Calculated properties

Calculations on LaHfSbO₆ in P312 with r2SCAN yield an elongation of the equilibrium shape of 1, a flatness of the equilibrium shape of 1.23, a mean surface energy of the equilibrium shape of 1.09 J/m², a formation energy of a 5 nm particle of -2.822 eV per atom and a sphericity of the equilibrium shape of 0.918. Calculations on Eu₂CdTl in Fm-3m with r2SCAN+rVV10 yield an elongation of the equilibrium shape of 1, a flatness of the equilibrium shape of 1, a mean surface energy of the equilibrium shape of 0.853 J/m², a formation energy of a 5 nm particle of -0.290 eV per atom and a sphericity of the equilibrium shape of 0.95. With r2SCAN, we obtain for CsSi₂₇Sb₃ in Cmmm an elongation of the equilibrium shape of 1.06, a flatness of the equilibrium shape of 4.66, a share of the equilibrium shape on its main form of face of 72 %, a mean surface energy of the equilibrium shape of 0.52 J/m², a formation energy of a 5 nm particle of 0.113 eV per atom and a sphericity of the equilibrium shape of 0.62. Calculations on Ba₅Sb₃ in P6₃/mcm with r2SCAN+rVV10 yield an elongation of the equilibrium shape of 1, a flatness of the equilibrium shape of 1.2, a mean surface energy of the equilibrium shape of 0.61 J/m², a formation energy of a 5 nm particle of -1.062 eV per atom, a sphericity of the equilibrium shape of 0.96 and a share of the equilibrium shape on {0001} of 13 %.